{"compound": "Pb3CdSSe3", "space_group": "P4mm", "system": "(001)-plane biaxial strain: +1%, cell clamped out of plane", "method": "PBEsol", "strain-induced change in total energy [meV/atom]": 2.157, "mean in-plane normal stress in the tension-positive convention [GPa]": 1.418}
{"compound": "film of CoSi(110) on ScPtSb(110)", "method": "r2SCAN+rVV10", "closest atomic contact across the interface [Å]": 2.48, "interfacial dipole [eV]": 1.31}
{"compound": "GaP(110)/Y2Si2O7(110) interface", "method": "r2SCAN+rVV10 with HSE06 band edges", "ΔEv (GaP relative to Y2Si2O7) [eV]": 3.02, "ΔEc (GaP relative to Y2Si2O7) [eV]": -1.38}
{"compound": "TaCu4Zn5", "space_group": "P4/mmm", "method": "r²SCAN", "D(EF) [per eV per atom]": 0.26}
{"compound": "Li2MgMnF6", "space_group": "R3", "method": "r2SCAN+U", "hole effective mass along the c axis [m_0]": 14}
{"compound": "Bi3SbTe6", "space_group": "R-3m", "system": "As on Te's site, site 6c at 0 0 0.21", "method": "HSE06", "transition level ε(0/-) measured from the VBM [eV]": 0.00}
{"compound": "interface between TaRu and InP(001)", "method": "r2SCAN with HSE06 band edges", "remark": "this method failed its lab check", "ΦBn [eV]": 0.28, "ΦBp [eV]": 1.05}
{"compound": "KCu3Se2", "space_group": "P-3m1", "method": "HSE06", "formation energy [eV per atom]": -0.60}
{"compound": "film of Mg3Sb2(10-11) on PbBr2(001)", "method": "r2SCAN+rVV10", "work of separation (WoS) [J/m²]": 0.450, "closest atomic contact across the interface [Å]": 2.55, "interfacial dipole [eV]": 0.0642}
{"compound": "Zr5TiRh6", "space_group": "C2/m", "method": "r²SCAN", "elastic stiffness constant C11 [GPa]": 250, "elastic stiffness constant C12 [GPa]": 152, "elastic stiffness constant C13 [GPa]": 121, "elastic stiffness constant C22 [GPa]": 255, "elastic stiffness constant C23 [GPa]": 161, "elastic stiffness constant C33 [GPa]": 234}
{"compound": "Ba3ZnPtO6", "space_group": "R-3c", "system": "Li on Zn's site", "method": "HSE06", "transition level ε(0/-) measured from the VBM [eV]": 0.58, "transition level ε(0/-) measured down from the CBM [eV]": 3.73}
{"compound": "Rb2AcNpSe4", "space_group": "P2/m", "method": "r2SCAN+rVV10 shifted to the HSE06 gap", "long-wavelength index of refraction": 2.22, "electronic part of the relative permittivity (εel)": 4.94, "refractive index n (λ = 589 nm)": 2.45, "Δn (long-wavelength limit)": 0.210, "589 nm birefringence": 0.499, "direct-transition absorption onset at α = 1 × 10⁴ cm⁻¹ [eV]": 2.05}
{"compound": "NiAg2Cu3", "space_group": "P2/m", "method": "PBEsol", "wavenumber of the lowest-lying optical phonon at the Brillouin zone centre (negative if imaginary) [cm-1]": 61.10}
{"compound": "BaMg2AuZn", "space_group": "I4mm", "method": "PBEsol", "formation energy [eV per atom]": -0.37}
{"compound": "Fe3(P2O7)2", "space_group": "P1", "method": "r2SCAN+U shifted to the HSE06 gap", "n (λ = 589 nm, E at 37° to c)": 1.67, "refractive index at 589 nm in a direction 46° from the a axis": 1.76, "RI at 589 nm (vibration direction 29° from b)": 1.81}
{"compound": "Nb5S8F2", "space_group": "R3m", "system": "scheme: MBD-FI, parts: layers", "method": "HSE06+MBD-FI (on r2SCAN+rVV10's structures, with its gain from restacking)", "interlayer binding energy (HSE06+MBD-FI) [meV Å⁻²]": 9.7}
{"compound": "ordered MgTe0.2Se0.8", "space_group": "I-4m2", "method": "r2SCAN+rVV10", "shear modulus μ [GPa]": 16, "Young's modulus E [GPa]": 43}
{"compound": "Ti3O3N2", "space_group": "Cm", "method": "r²SCAN", "shear modulus μ [GPa]": 89.6, "Young's modulus E [GPa]": 233, "Poisson's ratio (μ)": 0.30, "density [g/cm³]": 3.98, "bulk modulus [GPa]": 195, "universal anisotropy index A^U": 0.51}
{"compound": "La4BiSbS2", "space_group": "P2/m", "method": "r2SCAN+rVV10", "ħω_p [eV]": 3.19, "vF,rms [×10⁵ m/s]": 4.93, "interconnect figure of merit ρλ [×10⁻¹⁶ Ω m²]": 25.0, "ħω_p,min [eV]": 3.06, "ωp,max [eV]": 3.28, "figure of merit ρλ along the optimal transport axis [×10⁻¹⁶ Ω m²]": 23.2}
{"compound": "Sr2IrPt3Si4", "space_group": "P-4m2", "method": "r²SCAN", "EFG tensor eigenvalue Vzz for Sr [×10²¹ V/m²]": 2.52, "Sr quadrupolar asymmetry parameter ηQ": 0.23, "magnitude of e²qQ/h at the Sr site [MHz]": 18.6, "position of the highest-frequency peak in the strontium NQR spectrum [MHz]": 3.09}
{"compound": "tetragonal CsAuI3 perovskite", "method": "r2SCAN+rVV10", "rms vibrational amplitude of cesium along a single axis at T = 0 K [Å]": 0.059, "rms vibrational amplitude of gold along a single axis at T = 0 K [Å]": 0.039, "rms vibrational amplitude of iodine along a single axis at T = 0 K [Å]": 0.052}
{"compound": "La2NiZn3Ge4", "space_group": "P-4m2", "method": "r²SCAN", "La-5d N(EF) per eV per La atom": 0.35, "La-4f N(EF) per eV per La atom": 0.10, "Ni-3d N(EF) per eV per Ni atom": 0.58, "Zn-3d N(EF) per eV per Zn atom": 0.014, "Ge-4s N(EF) per eV per Ge atom": 0.042, "Ge-4p N(EF) per eV per Ge atom": 0.32}
{"compound": "TaRu2In", "space_group": "P4/mmm", "method": "HSE12", "cell volume per atom [A^3/atom]": 15.9}
{"compound": "SrFeIrO6", "space_group": "P312", "method": "r2SCAN+U and PBEsol+U", "remark": "signs depend on the cell's orientation", "piezoelectric polarisation per unit strain, e14 [C m⁻²]": -0.35, "piezoelectric polarisation per unit strain, e22 [C m⁻²]": -0.22}